DFT results

formula & space group & system & functional & remark & result \\
\hline
C22H18O6 & C2 & - & r2SCAN+rVV10 & - & Pugh's ratio B/G 2.63; speed of sound (longitudinal) 3.94 km/s; transverse wave speed cT 1.98 km/s; average sound velocity 2.22 km/s; Debye temperature 318 K; minimum lattice thermal conductivity 1.0 W/m-K \\
gallium mononitride (GaN) & - & (B_Ga + B_Ga) complex & HSE06 & - & (+/0) CTL above the VBM 0.91 eV; (+/0) CTL below the CBM 2.29 eV \\
Na2BaMg(PO4)2 & P-3 & for T = 300 K & r²SCAN & - & phonon thermal conductivity along the a axis 2.1 W/m-K; lattice thermal conductivity along [010] 2.1 W/m-K; c-axis lattice thermal conductivity 1.7 W/m-K \\
Ba2FeTeO6 & C2/m & - & r2SCAN+U & - & site-averaged Fe spin moment (incl. induced contributions) 4 Bohr magnetons \\
Sc2SnSbTe2 & P-4m2 & - & r2SCAN+rVV10 & - & bulk modulus B0 69 GPa \\
NbPtSi/InAlP2(001) metal-semiconductor junction & - & - & r2SCAN with HSE06 band edges & this method failed its lab check & n-type Schottky barrier 1.29 eV; p-type Schottky barrier 0.94 eV \\
LuSnSbO6 & P312 & - & r²SCAN & - & volume 12.7 Å³ per atom \\
Zr4TaC5 & I4/m & - & PBEsol & - & volume 12.3 Å³ per atom \\
Ba(OCN)I & Pnma & - & r²SCAN & - & E_hull 45 meV atom⁻¹; atomisation energy per atom 5.25 eV per atom; ρ_calc 4.26 g/cm³; formation enthalpy with spin-orbit coupling -1.533 eV per atom \\
monoclinic AsS2(100) with a hexagonal NbSi2(0001) overlayer & - & - & r2SCAN+rVV10 & this method failed a lab check: work of separation & work of separation W_sep 2.16 J/m2 \\
vanadium(V) oxide arsenate (VAsO5) & P1 & - & r²SCAN & - & calculated Eg^dir 1.93 eV \\
ZrPt2Se6 & P-3m1 & Ta substituting for Zr, 1 in 4 & GFN1-xTB (tight binding) & doubtful: it relaxed to a cell whose proportions differ from the given one's by over 8% & near-Fermi-level density of states (DOS, window half-width ≈ 0.4 eV) 0.571 states/eV per atom \\
VCrB2 & Cm & - & PBEsol & - & volume 8.5 Å³ per atom \\
dilithium oxide (Li2O) & Fm-3m & Mg_Li, in the growth environment that most promotes this defect & r2SCAN with HSE06 band edges & further charges may be stable & E_form at the VBM (q = +1) -3.05 eV \\
ScNi4As2 & P42/mnm & - & r²SCAN & - & line resistivity at 8 nm linewidth and 300 K (square cross-section, r2SCAN with any spin-orbit coupling correction) 29.4 uOhm cm; electron Drude lifetime τD at room temperature from r2SCAN, with spin–orbit correction if any 15.7 fs; electrical resistivity due to phonon scattering at 77 K in the Ziman approximation, using r2SCAN with any correction for spin-orbit interaction 5.36 uOhm cm; plasma energy ħω_p calculated with r2SCAN, including any SOC shift 2.94 eV; d ln ρe-ph/dT at room temperature (r2SCAN, SOC-corrected where applicable) 0.365 % per K; ratio of the resistivity along the least conductive direction to that along the most conductive 2.50 \\
K2H2S & I4/mmm & - & PBEsol & - & min. optical phonon freq. at Γ (imag. as negative) -120.8 cm-1; one-third of the trace of the high-frequency dielectric tensor 3.392; directionally averaged long-wavelength refractive index 1.842; ne − no 0.164 \\